Simulation summary

Formula, Space group, System, Functional, Remark, Result, measured
Cd₃SnBr₈, "R3̄m, rhombohedral", -, r2SCAN+rVV10, -, me* (DOS) 0.35 m_e; effective DOS Nc (T = 300 K) 5.1e+18 cm^-3; energy separation to the next conduction band 0.50 eV; mh* 1.7 m_e; mh* (DOS) 6.6 m_e; effective valence band density of states (300 K) 4.2e+20 cm^-3, -
La4GaTe2Se, P2/m, -, r2SCAN+rVV10, -, maximum ρλ over the transport axes 31.7 ×10⁻¹⁶ Ω m², -
In₂Ga₄PAs₅, "Pmm2, orthorhombic", -, PBEsol, -, formation energy per atom -0.27 eV/atom, -
MgB10H8, C2/c, -, the RPA on the volume (on r2SCAN's orbitals), -, RPA atomic volume 13.66 Å³ per atom, -
Ca₆MnO₈, "Fm3̄m, cubic", -, HSE06, -, "maximum phonon frequency ω_max at Γ (HSE06, no NAC) 542 cm^-1; IR intensity of the strongest mode (HSE06) 2573 km/mol per formula unit; volume-normalized sum of all IR mode intensities calculated with HSE06 49.59 km/mol per Å³; HSE06 IR intensity ratio I_max/ΣI 25 %", -
CsCu₂IBrCl, "P2₁/m, monoclinic", -, HSE06, -, computed energy gap 3.43 eV, -
CaPd₂Al, "P6₃/mmc, hexagonal", -, r²SCAN, "metallic, and in good metals electrons carry most of the heat", Pugh's ratio B/G 1.99; longitudinal sound velocity 4.26 km/s; transverse sound velocity 2.34 km/s; Debye-averaged speed of sound 2.61 km/s; Debye temperature 288 K; glass limit of κ_lat 0.69 W/(m·K), -
BiO(IO₃), "Pca2₁, orthorhombic", -, r2SCAN+rVV10, -, vibrational free energy at 50 K 56 meV atom⁻¹; vibrational free energy at 100 K 53 meV atom⁻¹; vibrational free energy at 200 K 39 meV atom⁻¹; vibrational free energy at 298 K 17 meV atom⁻¹; vibrational free energy at 600 K -89 meV atom⁻¹; vibrational free energy at 1000 K -286 meV atom⁻¹, -
Ca2MnPt3Ga4, P-4m2, -, r²SCAN, -, DOS at EF with SOC 0.47 per eV per atom, -
HgSnBi₂, "R3̄m, rhombohedral", -, PBEsol, -, density of states within about 0.2 eV of the Fermi energy 0.542 states/eV per atom; avg. Fermi velocity vF 10.81 10⁵ m/s; VRH shear modulus G 16.03 GPa; E_VRH 43.81 GPa; stiffness matrix element C11 76.58 GPa; stiffness matrix element C12 38.51 GPa, -
rock-salt TaC, "Fm3̄m, cubic", -, LDA, -, formation energy per atom -0.68 eV/atom, formation enthalpy -34 kcal/mol (cubic face-centered)
La4CoPdI2, P2/m, -, r2SCAN+rVV10, -, La-5d N(EF) per eV per La atom 0.86; La-4f N(EF) per eV per La atom 0.088; Co-3d N(EF) per eV per Co atom 0.10; Pd-4d N(EF) per eV per Pd atom 0.034; I-5p N(EF) per eV per I atom 0.042, -
P63/mmc AgCoO2(10-14) on Pnnm FeAs2(010), -, -, r2SCAN+rVV10, -, W_sep 2.04 J m⁻²; shortest film–substrate distance 1.92 Å; interface dipole barrier 0.561 eV, -
Ba₃SrU₂O₉, "C2, monoclinic", -, r2SCAN+U, -, conduction-band effective mass along a 4.8 m_e; me* along b 4.8 m_e, -
LaAgOSe, "P4/nmm, tetragonal", +1% uniaxial deformation along [001], r²SCAN, -, computed energy gap 1.67 eV, -
Y4Ga2Te, I-42d, -, r²SCAN, -, K0 60 GPa, -